DFT results

Q: What does r2SCAN+rVV10 with HSE06 band edges give for interstitial K in KNdS2 [R-3m] (remark: 4f levels left out)?
A: The (0/+) charge transition level above the VBM is 3.07 eV and the (0/+) charge transition level below the CBM is 0.06 eV.

Task: estimate the hybrid DFT (HSE06) result for a Te vacancy (V(Te)) in Sc2TeS2 [Immm, #71] (remark: further charges may be stable).
Answer: (+/2+) charge transition level above the VBM 1.43 eV, (+/2+) charge transition level below the CBM 0.10 eV, (0/+) charge transition level above the VBM 1.50 eV and (0/+) charge transition level below the CBM 0.03 eV

Task: estimate the r2SCAN with HSE06 band edges result for an O vacancy (V(O)) in GaAlO3 [R32, #155] (at (0.71, 0, 0.5) on a 9e lattice site).
Answer: (0/2+) charge transition level above the VBM 3.10 eV and (0/2+) charge transition level below the CBM 2.93 eV

Q: What does hybrid DFT (HSE06) give for a native O interstitial (O(i)) in ε-Bi2O3?
A: The (+/2+) charge transition level above the VBM is 0.56 eV, the (+/2+) charge transition level below the CBM is 2.72 eV, the (0/+) charge transition level above the VBM is 0.86 eV, the (0/+) charge transition level below the CBM is 2.42 eV, the (−/0) charge transition level above the VBM is 1.23 eV and the (−/0) charge transition level below the CBM is 2.04 eV.